With r2SCAN+rVV10, we obtain for CuGaI4 (I-4) an elastic stiffness C16 of -0.3 GPa.
With DFT (r2SCAN), we obtain for RhIr2Si2 (P-3m1) an ε″ (interband, 3 eV) of 12 and an ε″ (interband, 5 eV) of 9.6.
Calculations on monoclinic WNdBa2O6 (C2/m, #12) with r2SCAN+U yield a spacing between the uppermost valence band and the next one of like spin of 2.42 eV.
Calculations on PbLa3Mo6O24 (P1) with r2SCANh yield a ΔH_f of -2.47 eV per atom.
Calculations on orthorhombic Ga3LaSrO7 (Cmm2, #35) with DFT (r2SCAN) yield a maximum Pockels coefficient r_max of 0.88 pm/V, a maximum electro-optic figure of merit n³r of 5.69 pm/V and a largest electro-optic n³r normalised to the permittivity along the field of 0.44 pm/V.
Calculations on R-3m Th3N4(0001) on P63/mmc MoSe2(0001) with r2SCAN+rVV10 yield a work of interfacial separation of 0.438 J m⁻², a smallest cross-interface atomic separation of 3.22 Å and an interfacial dipole energy of -0.0236 eV.
Calculations on rhombohedral Ga4HgAs4S (R3m, #160) (temp. 600 K) with DFT (r2SCAN) yield a cubic anharmonic force as a percentage of the harmonic force at classical thermal displacements of 25, a % of heat-carrying phonon scattering from 4ph processes of 26 and a wave-like tunneling share of κ_L in percent of 6.
With vdW-DF2, we obtain for monoclinic ZrCr2S4 (C2/m, #12) (spins antiparallel between neighbouring (100) planes) a net magnetization of 0.00 Bohr magnetons per atom.
With r2SCAN with HSE06 band edges, we obtain for O on N's site in Sr2O(CN2) (R-3m) an unpaired-electron count n_unp at a net charge of +1 of 0.00, an unpaired-electron count n_unp at a net charge of -1 of 0.00 and an unpaired-electron count n_unp at a net charge of -2 of 1.
Calculations on beta-MnTe2O5 with r2SCAN+U yield a net magnetization of 0.00 Bohr magnetons per atom.
Calculations on the tellurium vacancy in monoclinic ditellurium pentoxide (P2_1, #4) (Wyckoff position 2a at (0.14, 0, 0.38), chemical potentials set by the host's decomposition phases) with r2SCAN with HSE06 band edges (remark: further charges may be stable) yield a defect formation energy E^f for a mid-gap Fermi level of 5.02 eV.
With DFT (r2SCAN), we obtain for tetragonal neodymium arsenate (I4_1/a, #88) a G-modulus of 64.3 GPa, a Young modulus of 169 GPa, a lateral contraction ratio ν of 0.31, a mass per unit volume of 6.16 g/cm^3, a bulk modulus of 148 GPa and an A_U of 0.50.
With r2SCAN+rVV10, we obtain for MnV2Se4S2 (R3m) (at 300 K) (remark: metallic, and in good metals electrons carry most of the heat; the lattice part leaves out scattering by electrons, so may be too high) a κ_ph of 21 W m⁻¹ K⁻¹, an isotopically pure lattice thermal conductivity of 22 W m⁻¹ K⁻¹, a κ_ph with boundary scattering for 100 nm grains of 12 W m⁻¹ K⁻¹, a thermal diffusivity of the lattice of 11 mm²/s, a volumetric heat capacity at constant volume of 1.92 MJ/(m³ K) and a heat-capacity-weighted anharmonic phonon linewidth as a percentage of frequency of 0.82.
With r2SCAN with HSE06 band edges, we obtain for Ta2Ni on InGaP2(110) (remark: this method failed its lab check) a barrier height Φ_Bn of 0.83 eV and a barrier height Φ_Bp of 0.90 eV.
With derived from AMSET without the carriers' screening of phonons (r2SCAN's bands fitted to HSE06's, with spin-orbit coupling), and from the phonons' Boltzmann equation (r2SCAN+rVV10), we obtain for tetragonal In2GeS (I-42d, #122) a peak p-type ZT at 600 K with the lattice thermal conductivity scaled from 300 K of 0.494.
Calculations on rhombohedral Sn4AuCu2 (R-3m, #166) with DFT (r2SCAN) yield an optical dielectric constant (real part, 633 nm) of -24 and an imaginary permittivity ε″ at 633 nm of 28.